When Ca6NiMn2N6 (R-3) is calculated with r2SCAN+rVV10, the magnetic moment is 0.00 μB/formula unit.
When cubic Co3CuN (Pm-3m) is calculated with vdW-DF-C09, the magnetic moment is 3.50 μB/formula unit.
We ran BEEF-vdW on Zr7Pd13 (C2/m) and found that its magnetic moment is 0.00 μB/formula unit.
When tetragonal MgCuAs (P4/nmm) is calculated with r2SCAN meta-GGA, the magnetic moment is 0.00 μB/formula unit.
We ran r2SCAN+rVV10 on trigonal Cd3Te2Se (P3m1) and found that its magnetic moment is 0.00 μB/formula unit.
When monoclinic TcICl3 (Cc) is calculated with r2SCAN+rVV10, the magnetic moment is 0.00 μB/formula unit.
When tetragonal ScTi2Cu4 (I4/mmm) is calculated with r2SCAN meta-GGA, the magnetic moment is 0.00 μB/formula unit.
We ran r2SCAN meta-GGA on tetragonal CdZnS2 (P-4m2) and found that its magnetic moment is 0.00 μB/formula unit.
We ran HSE06+D3 on Sr2Bi2Se5 (P-3m1) and found that its magnetic moment is 0.00 μB/formula unit.
We ran r2SCAN+rVV10 on tetragonal Li2Ba4MgIrO6F6 (I4/mmm) and found that its magnetic moment is 0.00 μB/formula unit.
We ran r2SCAN meta-GGA on tetragonal NiPt5As (P4/mmm) and found that its magnetic moment is 0.00 μB/formula unit.
When trigonal SrMn(CO3)2 (P-31c) is calculated with r2SCAN+U, the magnetic moment is 0.00 μB/formula unit.